Mn2Pd6Sn (P-1) was studied in DFT-r2SCAN, where its 5p orbital population per Sn atom (occupied states) equals 2.7 and its centroid of the occupied Sn 5p PDOS (E<sub>F</sub> = 0) equals -4.11 eV.

Within r2SCAN+rVV10, Pt1 Rh3 Se8 (C2/m, monoclinic) is found to have a mean imaginary dielectric constant ε₂ due to interband transitions at wavelengths of 800 to 2500 nm of 26.

Within r2SCAN+rVV10, C<sub>5</sub>H<sub>5</sub>Cl<sub>2</sub>CuNO (P2<sub>1</sub>/c, monoclinic) is found to have a K/G of 1.99, a longitudinal sound velocity of 3.33 km s⁻¹, a v<sub>t</sub> of 1.83 km s⁻¹, a mean acoustic wave velocity of 2.04 km s⁻¹, a Debye temperature of 265 K and a minimum lattice thermal conductivity κ<sub>min</sub> of 0.74 W/m·K.

F-43m BeTe(110) on P-4m2 Si3Ge(112) [diamond structure (110)], fit 3 was studied in r2SCAN+rVV10, where its interfacial separation energy per unit area equals 1.21 J/m², its shortest cross-interface distance d<sub>min</sub> equals 2.23 angstrom and its interface dipole potential step equals -0.53 eV.

Within DFT-r2SCAN, YScC (P2/m) is found to have an average volume per atom of 20.5 Å³ per atom.

Within r2SCAN shifted to the HSE06 gap, O4 Sn1 Ti1 (I-4m2, tetragonal) is found to have a direct absorption edge (α = 1 μm⁻¹) of 4.32 eV, a calculated offset of the absorption onset above the band gap of 0.36 eV, a direct absorption edge (α = 10 μm⁻¹) of 4.44 eV, a direct absorption coefficient at 589 nm of 0.00 per μm and a theoretical maximum power conversion efficiency of a 0.5 μm thick solar cell from direct absorption of 0.0 %.

Mg2 Pd3 Pt1 (Cmmm, orthorhombic) (biaxial ε<sub>∥</sub> = +2.25%, (001) plane) was studied in DFT-HSE06, where its density of electronic states g(E) within roughly 0.2 eV on either side of the Fermi level equals 0.263 states/eV per atom, its strain energy per atom equals 2.773 meV/atom and its average in-plane normal stress (+ tensile, − compressive) equals 1.393 GPa.

Within HSE06 + SOC, negative charge carriers (e⁻) in F1 Ga1 O1 (P4<sub>1</sub>2<sub>1</sub>2, tetragonal) is found to have a peak thermoelectric power factor per relaxation time at 300 K of 2.6 ×10¹⁰ W/(m K² s), a peak thermoelectric power factor per relaxation time at 600 K of 7.1 ×10¹⁰ W/(m K² s) and a peak thermoelectric power factor per relaxation time at 900 K of 13 ×10¹⁰ W/(m K² s).

Within DFT-HSE06, the point defect Cu<sub>i</sub> in amorphous Si–N (42.9 at.% Si and 57.1 at.% N) (site-averaged) (remark: this method failed its lab check in oxides; a learned potential made the glass) is found to have a (0/+1) donor level above the valence band of 2.76 eV, a donor ionization energy (0/+1) of 1.45 eV, an acceptor ionization energy (−1/0) of 2.44 eV, a (−1/0) acceptor level below the conduction band of 1.77 eV, a (−1/+1) transition level above the valence band of 2.60 eV and a (−1/+1) transition level below the conduction band of 1.61 eV.

C<sub>16</sub>H<sub>12</sub>N<sub>8</sub>Zn (C2/c, monoclinic) was studied in r2SCAN + SOC, where its spin-splitting energy ΔE (VB) equals 0.00 meV, its valence-band linear Rashba/Dresselhaus spin-splitting coefficient equals 0.00 eV Å, its CB spin splitting equals 0.00 meV and its linear spin-splitting coefficient of the conduction band equals 0.00 eV Å.

Within r2SCAN+rVV10, SnS (Cmcm) is found to have a d<sub>NN</sub>(Sn–S) of 2.58 angstrom.

the fluorite-type PtAl<sub>2</sub> (111) surface (outermost layer Al, subsurface Pt) was studied in DFT-r2SCAN, where its vertical relaxation of surface aluminum (negative towards the centre of the slab) equals -0.29 angstrom.